Calculations on Co1 Fe4 O16 Rh3 Zn4 (C2/m, monoclinic) with HSE06 yield a total magnetic moment per formula unit of 0.00 μ_B. With r²SCAN, we obtain for Na2 O8 P2 Sn1 (P-3, trigonal) a total magnetic moment per formula unit of 0.00 μ_B.